DFT results

Q: What does r²SCAN give for rhombohedral TiMo₄ (R3̄m)?
A: The states at the Fermi level is 0.46 per eV per atom.

Task: estimate the r²SCAN result for tetragonal Y₄ZnIn (P4/mmm).
Answer: mean Bader charge (Zn) -1.68 e and mean Bader charge (In) -1.67 e

Q: What does LDA give for orthorhombic Al₄CO₄ (Cmc2₁) (under uniaxial strain of -2% in the [010] direction)?
A: The calculated band gap is 3.79 eV.

Q: What does SevenNet-l3i5 (machine-learned potential) give for hexagonal Y₃PdIn₂Al₃ (P6̄2m)?
A: The bulk modulus is 73 GPa.